We ran r2SCAN+rVV10 on PrCr2Si2C [P4/mmm] and found that its unit cell volume (6 atoms) is 87.54 Å³. When InCuPt [F4̄3m] is calculated with r²SCAN, the cell volume V is 211.6 Å³ and the number of atoms in the cell is 12. We ran r2SCAN+U+rVV10 on FeOBr [P3m1] and found that its volume of the conventional unit cell is 50.04 Å³, its number of formula units Z is 1 and its volume per atom is 16.68 Å³. When HfYNO₂ [Pmma] is calculated with PBEsol, the volume of the conventional unit cell is 133.4 Å³ and the number of formula units Z is 2. We ran PBEsol on Ag₂Te₂S [C2/m] and found that its unit cell volume is 521.4 Å³ and its number of atoms in the cell is 20. We ran HSEsol on K5AgPb3I12 [Pm] and found that its conventional cell volume is 1013 Å³ and its number of atoms in the cell is 21. When ZrHfSi₂O₈ [I4̄m2] is calculated with PBEsol, the unit cell volume is 259.4 Å³ and the number of formula units Z is 2. When AlSi₃C₃N [R3m] is calculated with r2SCAN+rVV10, the unit cell volume (hexagonal axes) is 248.2 Å³ and the number of atoms in the cell is 24. We ran PET-MAD-S 1.6 (machine-learned potential) on Be2Zn3S3Te2 [R3m] and found that its unit-cell volume (hexagonal axes) is 624.8 Å³ and its number of formula units Z is 3. When FeLaSi [P4/nmm] is calculated with r²SCAN, the conventional cell volume (6 atoms) is 124.0 Å³. When TiW3 [Cmmm] is calculated with PBEsol, the cell volume V is 125.2 Å³ and the number of atoms in the cell is 8. We ran r²SCAN on AuScO₂ [P6₃/mmc] and found that its volume of the conventional unit cell is 110.4 Å³ and its number of atoms in the cell is 8.